1. Ba2MgBi2 in Cmc2_1, orthorhombic, electron self-trapping: r²SCAN+rVV10 (remark: no self-trapped carrier was found) trapping energy 0.00 eV
2. ordered Ge0.3125Si0.6875 in P1, triclinic, electron self-trapping: r²SCAN (remark: no self-trapped carrier was found) trapping energy 0.00 eV
3. CsDyS4 in P4/nbm, self-trapped electron: r²SCAN+rVV10 trapping energy 0.57 eV, level below conduction band 1.68 eV, distortion energy 1.11 eV
4. YWN3 in P2_1/m, monoclinic, electron self-trapping: r²SCAN (remark: no self-trapped carrier was found) trapping energy 0.00 eV
5. hexagonal-diamond Ge in P63/mmc, self-trapped hole: r²SCAN (remark: no self-trapped carrier was found) trapping energy 0.00 eV
6. gallium fluoride (GaF3) in R-3c, rhombohedral, electron self-trapping: r²SCAN (remark: no self-trapped carrier was found) trapping energy 0.00 eV
7. ordered In0.2Al0.8Sb in Imm2, orthorhombic, self-localized hole: r²SCAN+rVV10 (remark: no self-trapped carrier was found) trapping energy 0.00 eV
8. NaI3O8 in P-4, self-trapped electron: r²SCAN trapping energy 1.51 eV, level below conduction band 3.51 eV, distortion energy 2.00 eV
9. chalcopyrite copper aluminum diselenide in I-42d, tetragonal, electron self-trapping: r²SCAN (remark: no self-trapped carrier was found) trapping energy 0.00 eV
10. YAlTeO6 in P-31c, trigonal, self-localized hole: r²SCAN trapping energy 0.84 eV, level above valence band 2.13 eV, distortion energy 1.29 eV, hopping barrier 0.22 eV
11. scandium carbodiimide (Sc2(CN2)3) in R-3c, rhombohedral, electron self-trapping: r²SCAN trapping energy 0.16 eV, level below conduction band 0.96 eV, distortion energy 0.80 eV
12. cubic Sc2O3 in Ia-3, self-trapped hole: r²SCAN trapping energy 0.44 eV, level above valence band 1.54 eV, distortion energy 1.10 eV
13. Ruddlesden-Popper Ca3Ti2O7, electron self-trapping: r²SCAN trapping energy 0.05 eV, level below conduction band 0.73 eV, distortion energy 0.68 eV